{"formula": "rocksalt indium nitride", "xc": "r²SCAN", "cell volume [Å³]": 101.0, "number of atoms in the cell": 8}
{"formula": "SiSeS", "sg": "P21/c", "xc": "r2SCAN+D4", "volume of the conventional unit cell (12 atoms) [Å³]": 303.5}
{"formula": "calcium perchlorate", "sg": "P-1", "xc": "r²SCAN", "unit cell volume (Z = 2) [Å³]": 326.0, "volume per atom [Å³]": 14.82}
{"formula": "Nb4CoSi", "sg": "P4/mcc", "xc": "GGA-PBE", "conventional cell volume [Å³]": 192.5, "number of atoms in the cell": 12}
{"formula": "SnCr4AgSe8", "sg": "F-43m", "xc": "r²SCAN", "cell volume V (56 atoms) [Å³]": 1276}
{"formula": "Cu2AgSr", "sg": "R3m", "xc": "PET-MAD-S 1.6 (machine-learned potential)", "unit cell volume (hexagonal axes) [Å³]": 257.3, "number of atoms in the cell": 12, "volume per atom [Å³]": 21.44}
{"formula": "AlBi12O20", "sg": "I23", "xc": "r2SCAN+rVV10", "unit-cell volume [Å³]": 1008, "number of formula units Z": 2}
{"formula": "Mo2CSi", "sg": "Pmm2", "xc": "WC", "cell volume V (Z = 1) [Å³]": 50.97, "volume per atom [Å³]": 12.74}
{"formula": "ZnCu2Ge2", "sg": "I41/amd", "xc": "r²SCAN", "cell volume V (Z = 4) [Å³]": 313.2, "volume per atom [Å³]": 15.66}
{"formula": "BaSrAg2Sb2Se6", "sg": "Pm", "xc": "HSE", "cell volume V [Å³]": 332.5, "number of atoms in the cell": 12}
{"formula": "GaAlIn2P3As", "sg": "Cm", "xc": "r2SCAN+SOC", "unit cell volume [Å³]": 376.5, "number of formula units Z": 2, "volume per atom [Å³]": 23.53}
{"formula": "Al2Ga4N5Sb", "sg": "P3m1", "xc": "PET-OMat-S (machine-learned potential)", "unit cell volume (12 atoms) [Å³]": 170.5}
{"formula": "GeTiO4", "sg": "P63", "xc": "GGA-PBE", "volume of the conventional unit cell [Å³]": 259.8, "number of formula units Z": 2}
{"formula": "Pt", "sg": "Fm-3m", "xc": "LAK", "cell volume (4 atoms) [Å³]": 64.24}
{"formula": "Y3Na3Po2Se4", "sg": "R3m", "xc": "r2SCAN+rVV10", "cell volume (hexagonal axes) [Å³]": 1003, "number of atoms in the cell": 36}
{"formula": "NiRuNbMg", "sg": "F-43m", "xc": "r²SCAN", "unit cell volume (Z = 4) [Å³]": 233.5, "volume per atom [Å³]": 14.60}